Calculated properties

| formula | space group | theory | result |
|---|---|---|---|
| BaCa2Hg4 | Immm | SevenNet-l3i5 (machine-learned potential) | unit-cell volume 446.2 Å³; number of atoms in the cell 14 |
| Cu2GaAlO4 | P-3m1 | AM05 | unit cell volume (8 atoms) 84.14 Å³ |
| face-centered tetragonal indium | - | vdW-DF2 | unit cell volume (2 atoms) 68.92 Å³ |
| NaHgF<sub>3</sub> | R3c, No. 161 | DFT-r2SCAN | volume of the conventional unit cell (hexagonal axes) 441.0 Å³; number of atoms in the cell 30 |
| Zr2S3Se | P3m1 | vdW-DF-C09 | unit cell volume (6 atoms) 136.5 Å³; volume per atom 22.75 Å³ |
| In3Al2P5 | I-4m2 | PBEsol+D3(BJ) | conventional cell volume 453.7 Å³; number of formula units Z 2; volume per atom 22.68 Å³ |
| W<sub>4</sub>Si<sub>3</sub> | P4/nmm, No. 129 | DFT-r2SCAN | cell volume (Z = 2) 200.3 Å³ |
| Ni<sub>3</sub>Be | P4/mmm, No. 123 | DFT-r2SCAN | unit cell volume 76.72 Å³; number of formula units Z 2; volume per atom 9.590 Å³ |
| Ba<sub>2</sub>Pt<sub>4</sub>InGe<sub>3</sub> | P-4m2, No. 115 | DFT-r2SCAN | conventional cell volume (10 atoms) 216.2 Å³; volume per atom 21.62 Å³ |
| ordered Cd<sub>0.625</sub>Hg<sub>0.125</sub>Zn<sub>0.25</sub>Te | P3m1, No. 156 | Stillinger-Weber (force field) | volume of the unit cell (16 atoms) 518.4 Å³; volume per atom 32.40 Å³ |
| sodium orthoantimonate | P2/c, No. 13 | DFT-PBE | cell volume V 204.2 Å³; number of atoms in the cell 16; volume per atom 12.76 Å³ |
| MgPd<sub>2</sub>Si<sub>2</sub> | Fmmm, No. 69 | DFT-r2SCAN | cell volume V (Z = 4) 326.8 Å³ |
| strontium peroxide | C2/c, No. 15 | DFT-r2SCAN | conventional cell volume (Z = 4) 175.4 Å³ |
| CaAl<sub>3</sub>Zn | I4mm, No. 107 | DFT-r2SCAN | volume of the conventional unit cell (Z = 2) 197.1 Å³ |
| Tl2Cu2Hf3Se8 | C2/m | DFT-r2SCAN | volume of the unit cell (Z = 2) 746.4 Å³; volume per atom 24.88 Å³ |
| Cd<sub>3</sub>BeS<sub>3</sub>Se | P3m1, No. 156 | DFT-PBEsol | cell volume V 181.8 Å³; number of formula units Z 1 |
| La<sub>5</sub>V<sub>3</sub>O<sub>7</sub>Se<sub>6</sub> | Pmmn, No. 59 | DFT-r2SCAN | cell volume V (Z = 2) 751.4 Å³; volume per atom 17.89 Å³ |
| Sr<sub>4</sub>PN<sub>3</sub> | Cm, No. 8 | DFT-r2SCAN | volume of the unit cell 397.4 Å³; number of formula units Z 2; volume per atom 24.84 Å³ |
| Nb<sub>5</sub>ZnSb<sub>2</sub> | I4/mcm, No. 140 | DFT-r2SCAN | volume of the unit cell 582.1 Å³; number of formula units Z 4; volume per atom 18.19 Å³ |
| NaMg<sub>3</sub>AlS<sub>5</sub> | P1, No. 1 | r2SCAN+rVV10 | unit cell volume 177.3 Å³; number of formula units Z 1 |
| La2AsSe | P4/mmm | DFT-PBEsol | conventional cell volume 111.4 Å³; number of atoms in the cell 4; volume per atom 27.86 Å³ |
| TiCu2Sb | P4/mmm | BLYP | volume of the conventional unit cell 66.99 Å³; number of formula units Z 1 |
| SnGeSi<sub>2</sub>O<sub>8</sub> | P1, No. 1 | DFT-PBEsol | unit-cell volume 204.0 Å³; number of formula units Z 1 |
| Hf<sub>3</sub>MoN<sub>3</sub> | R3m, No. 160 | PET-MAD-S 1.6 (machine-learned potential) | cell volume V (hexagonal axes) 264.4 Å³; number of atoms in the cell 21 |
| CsKMg2Sb2 | P4mm | DFT (LDA) | cell volume V 192.4 Å³; number of atoms in the cell 6; volume per atom 32.06 Å³ |
| C<sub>4</sub>H<sub>17</sub>N<sub>2</sub>O<sub>12</sub>P<sub>3</sub>Zn<sub>2</sub> | Pc, No. 7 | r2SCAN+rVV10 | unit-cell volume (80 atoms) 716.8 Å³ |
| Ba<sub>2</sub>CrVO<sub>6</sub> | Fm-3m, No. 225 | PBE+U | volume of the conventional unit cell 508.0 Å³; number of atoms in the cell 40 |
| BaSr3CaO5 | Cm | DFT-HSE06 | unit cell volume (20 atoms) 345.7 Å³; volume per atom 17.29 Å³ |
| Pu<sub>2</sub>TaRh<sub>9</sub> | P-3m1, No. 164 | r2SCAN+D3(BJ)-ATM | unit cell volume 181.4 Å³; number of atoms in the cell 12 |
| KNaTa2O6 | R3 | DFT-PBE | unit-cell volume (hexagonal axes, 30 atoms) 436.7 Å³; volume per atom 14.56 Å³ |
| Pd2MnSn | Fm-3m | DFT-r2SCAN | volume of the conventional unit cell (Z = 4) 261.0 Å³ |
| titanium tritelluride | P2<sub>1</sub>/m, No. 11 | r2SCAN+D3(BJ) | unit cell volume 216.8 Å³; number of formula units Z 2; volume per atom 27.10 Å³ |